{"formula": "orthorhombic CuAsTe", "sg": "Pmn2₁, orthorhombic", "xc": "SevenNet-0 (machine-learned potential)", "shear modulus (Hill average) [GPa]": 12.36, "Young's modulus (Hill average) [GPa]": 35.17, "Poisson's ratio (Hill average)": 0.423, "longitudinal speed of sound in a polycrystal [km/s]": 3.651, "transverse speed of sound in a polycrystal [km/s]": 1.335, "elastic Debye temperature [K]": 163.0}